Calculated properties

MnCu2Zn (space group Fm-3m) / r²SCAN / shear modulus: 40.9 GPa / Young's modulus: 111 GPa / Poisson ratio: 0.35 / density: 8.05 g/cm³ / hydrostatic bulk modulus: 124 GPa / universal anisotropy index: 11
SrFeRhSi2 (space group I-4m2) / r²SCAN / shear modulus: 62.2 GPa / Young's modulus: 148 GPa / Poisson ratio: 0.19 / density: 5.69 g/cm³ / hydrostatic bulk modulus: 72.3 GPa / universal anisotropy index: 0.73